Formula, Symmetry, Theory, Remark, Result
Al2Mo4O9, C2/m, r2SCAN+U, -, total spin moment 0.00 μB per formula unit
Ir1 Ta1 Zn1, "Cmcm, #63", DFT (r2SCAN), -, total spin moment 0.00 μB per formula unit
Al1 Ga2 Mn6, "C2/m, #12", DFT-PBEsol, doubtful; another spin order may be lower, net magnetic moment 2.24 μB per formula unit
Al3 V1 Zr2, "R3̄m, #166", DFT (r2SCAN), other calculations of this phase find no net moment, total magnetic moment per formula unit 1.27 μB
Li2Be2AsP, P4/nmm, DFT (r2SCAN), -, net magnetic moment 0.00 μB/formula unit
Hf1 Mn3 Pd12, "P4/mmm, #123", DFT (r2SCAN), the magnetic order is undecided, net magnetisation per formula unit 0.00 μ_B
V5Mn6Si, Cmmm, BEEF-vdW, doubtful, total spin moment 1.25 μB per formula unit
Co3 Ir3 Mo2, "P6̄m2, #187", DFT (r2SCAN), -, total magnetic moment 3.68 μB per formula unit
Rh9 Ti7, "C2/m, #12", DFT (r2SCAN), -, magnetic moment 0.00 μB/formula unit
akatoreite (Mn₉Al₂Si₈O₂₄(OH)₈), -, r2SCAN+U, -, total magnetic moment 5.00 μB per formula unit
Sr5Bi2O2, Ima2, DFT (r2SCAN), -, net moment per formula unit 0.00 μB
Co1 Pd3, "I4/mmm, #139", DFT (r2SCAN), -, magnetic moment per formula unit 3.00 μB
Pd1 Se3 Si1, "P4/mnc, #128", r2SCAN+rVV10, -, total spin moment 0.00 μB per formula unit
Fe2 Na3 Se4, "Pnma, #62", DFT (r2SCAN), -, total spin moment 0.00 μB/formula unit
Sr2PbTeO6, C2/m, DFT (r2SCAN), -, total magnetic moment per formula unit 0.00 μB
P2 Sc3 Te1, "P3̄m1, #164", r2SCAN+rVV10, -, total magnetic moment 0.00 μB/formula unit
Mn1 N1 Ni3, "Pm3̄m, #221", DFT (r2SCAN), -, magnetic moment 5.41 μB per formula unit
Ba1 Gd2 O8 Th2, "R3̄m, #166", DFT (r2SCAN), -, magnetic moment per formula unit 0.00 μB
Au6 K4 S5, "P6̄2c, #190", r2SCAN+rVV10, -, total spin moment 0.00 μB/formula unit
BaIr, P63/mmc, DFT-PBEsol, -, total spin moment 0.00 μB/formula unit
Cd1 Ge3 In3 O14 Sb1, "R3̄m, #166", HSEsol, -, total magnetic moment 0.00 μB/formula unit
lanthanum yttrium oxide, "Ibca, #73", hybrid DFT (HSE06), -, total magnetic moment 0.00 μB/formula unit
Mo1 Re1 S9 Te1 W3, "Cm, #8", r2SCAN+D3(BJ), another spin order may be lower, magnetic moment 0.86 μB/formula unit
Cd2 F2 O1, "C2/c, #15", rev-vdW-DF2, -, magnetic moment 0.00 μB/formula unit
As1 Ce1 Rh1, "Pnma, #62", vdW-DF3-opt2, -, net moment per formula unit 0.00 μB
Nb2 O7 Te1, "C2, #5", r2SCAN+D4, -, net magnetic moment 0.00 μB/formula unit
Ca2 Ge3 Mn1 Pd4, "P4̄m2, #115", DFT (r2SCAN), -, total magnetic moment per formula unit 0.00 μB
Ge1 Si2, "P3̄m1, #164", r2SCAN+rVV10, -, total magnetic moment per formula unit 0.00 μB
Ga8 Mg1, "I4/mmm, #139", DFT (r2SCAN), -, net magnetic moment 0.00 μB/formula unit
Ca1 Ga3 Ni1 Y1, "I4̄m2, #119", DFT-PBEsol, -, total magnetic moment per formula unit 0.00 μB
F2 O4 Pb2 W1, "Aea2, #41", DFT (r2SCAN), -, magnetic moment per formula unit 0.00 μB
O6 Sr3 V2, "I4/mmm, #139", hybrid DFT (HSE06), another spin order may be lower, total magnetic moment per formula unit 4.00 μB